MgGa2N2F2 in F-43m / r2SCAN / unit-cell volume (Z = 8) 672.9 Å³
hexagonal PrCu₂Al₃ in P6/mmm / r2SCAN / unit-cell volume (Z = 1) 103.5 Å³
α-germanium(II) telluride / RPBE / unit-cell volume (hexagonal axes, Z = 3) 178.4 Å³ / volume per atom 29.73 Å³
trigonal tellurium in P3₁21 / revPBE / unit-cell volume 114.8 Å³ / number of atoms in the cell 3
NiAgB2F8 in P-3m1 / r2SCAN / unit-cell volume (12 atoms) 159.9 Å³ / volume per atom 13.33 Å³
cubic Sn₄Te₃S in Pm-3m / PET-OMat-S (machine-learned potential) / unit-cell volume 248.3 Å³ / number of formula units Z 1
rhombohedral ordered Ta₀.₅Nb₀.₅ in R-3m / r2SCAN / unit-cell volume (hexagonal axes, 18 atoms) 333.4 Å³
KNa2VSe4 in I-42m / r2SCAN+D3(BJ) / unit-cell volume (Z = 2) 454.5 Å³
ZrOTe in I-4m2 / SevenNet-0 (machine-learned potential) / unit-cell volume 277.9 Å³ / number of atoms in the cell 12 / volume per atom 23.16 Å³
trigonal Co₃Fe in P-3m1 / PET-OMat-S (machine-learned potential) / unit-cell volume (4 atoms) 44.18 Å³
PtB in I4/mmm / r2SCAN / unit-cell volume 109.4 Å³ / number of atoms in the cell 8
monoclinic Sr₆Ru₂ZnO₁₂ in C2/m / PBE / unit-cell volume 590.7 Å³ / number of formula units Z 2
orthorhombic Pt₃Zn₂Al in Cmmm / r2SCAN / unit-cell volume (Z = 4) 340.8 Å³
LaYAl2O6 in Pmc21 / HSE06 / unit-cell volume 210.8 Å³ / number of formula units Z 2
orthorhombic Ti₂NbNi in Cmmm / r2SCAN+rVV10 / unit-cell volume 121.7 Å³ / number of atoms in the cell 8
monoclinic C₁₇H₁₇N₃O in P2₁ / r2SCAN+rVV10 / unit-cell volume 672.6 Å³ / number of formula units Z 2 / volume per atom 8.850 Å³
monoclinic Mo₃S₅Te in Cm / rVV10 / unit-cell volume (Z = 2) 359.1 Å³
cubic MoTl₆ in Fm-3m / RPBE / unit-cell volume 816.9 Å³ / number of atoms in the cell 28
orthorhombic RuSn₂ in Cmce / r2SCAN / unit-cell volume (48 atoms) 997.9 Å³
Na2AgAuTe2 in P-6m2 / PBEsol / unit-cell volume 155.3 Å³ / number of formula units Z 1
orthorhombic PtNiGeSi in Pmc2₁ / AM05 / unit-cell volume (8 atoms) 111.3 Å³
HfZr2GeO8 in P-4m2 / SevenNet-0 (machine-learned potential) / unit-cell volume (Z = 1) 135.6 Å³
trigonal iron diselenide in P-3m1 / PBE+D3(BJ) (remark: not the ground state) / unit-cell volume (3 atoms) 53.35 Å³
monoclinic Hg₃SbI₃ in Pm / r2SCAN / unit-cell volume (7 atoms) 276.3 Å³
cubic La₃AsTe₃ in P2₁3 / PBEsol / unit-cell volume (Z = 4) 828.5 Å³
hexagonal calcium monoselenide in P6₃/mmc / PET-MAD-S 1.6 (machine-learned potential) / unit-cell volume (Z = 2) 128.0 Å³
rhombohedral LiCu₂Rh₃S₆ in R-3 / PBEsol0 / unit-cell volume (hexagonal axes) 531.2 Å³ / number of atoms in the cell 36 / volume per atom 14.76 Å³
monoclinic Cs₂Li₂MgCrTe₄ in C2/m / r2SCAN / unit-cell volume (Z = 4) 1352 Å³
rhombohedral Ag₄CaP₂ in R-3m / LDA / unit-cell volume (hexagonal axes) 370.3 Å³ / number of atoms in the cell 21
rhombohedral Rb₃VTeSe₃ in R3m / r2SCAN+rVV10 / unit-cell volume (hexagonal axes) 840.0 Å³ / number of atoms in the cell 24
trigonal WReS₄ in P-3m1 / rev-vdW-DF2 / unit-cell volume (Z = 2) 213.1 Å³
cubic Ca₂SbPSe₆ in Fm-3m / PBE / unit-cell volume 1070 Å³ / number of formula units Z 4 / volume per atom 26.74 Å³